First-principles data

Within HSE06, the Si<sub>Hf</sub>-H<sub>i</sub> associate in HZO (Pc) (ordered alloy) (remark: some electrons of Si_Hf(-2) may be the host's own) is found to have a binding energy E<sub>b</sub> for Fermi level at the conduction band minimum (energy cost of separating the pair) of 0.26 eV.
The C<sub>O</sub>-Ti<sub>Ga</sub> associate in monoclinic gallium oxide was studied in r2SCAN, where its binding energy E<sub>b</sub> for (C<sub>O</sub>-Ti<sub>Ga</sub>)<sup>+</sup> formed from C<sub>O</sub><sup>0</sup> + Ti<sub>Ga</sub><sup>+</sup> (energy cost of separating the pair) equals -0.02 eV and its binding energy E<sub>b</sub> for (C<sub>O</sub>-Ti<sub>Ga</sub>)<sup>-</sup> formed from C<sub>O</sub><sup>-</sup> + Ti<sub>Ga</sub><sup>0</sup> (energy cost of separating the pair) equals 0.92 eV.
The P<sub>Ge</sub>-P<sub>Si</sub> associate in zinc blende SiGe (ordered alloy) was studied in HSE06 (remark: P_Ge–P_Si can rearrange into a lower defect; P_Si(+1) can rearrange into a lower defect), where its binding energy E<sub>b</sub> for Fermi level in the middle of the gap (energy cost of separating the pair) equals -0.54 eV, its binding energy E<sub>b</sub> for Fermi level at the conduction band minimum (energy cost of separating the pair) equals 0.56 eV and its binding energy E<sub>b</sub> for neutral pair from neutral constituents (energy cost of separating the pair) equals 0.56 eV.
The V<sub>O</sub>-V<sub>O</sub> associate in IGZO (P2/m) (ordered alloy) was studied in PBE0 (remark: v_O–v_O(+4) may not be converged), where its binding energy E<sub>b</sub> for (V<sub>O</sub>-V<sub>O</sub>)<sup>4+</sup> formed from V<sub>O</sub><sup>2+</sup> + V<sub>O</sub><sup>2+</sup> (energy cost of separating the pair) equals -0.52 eV.